crystal	space group	theory	formation energy of a 5 nm nanoparticle from MLIP-relaxed slabs (no DFT relaxation) [eV atom⁻¹]
PbAl2S4	I422	PBEsol, with faces that a learned potential relaxed and DFT didn't	-0.853